Calculated properties

Ga₅As₃Se₃ (space group Pmm2, No. 25), chromium on the gallium site (Cr_Ga), 2g (0, 0.34, 0.01), in the defect's most favourable growth limit
functional: r2SCAN+rVV10 with HSE06 band edges
formation energy with Fermi level in mid gap: 1.28 eV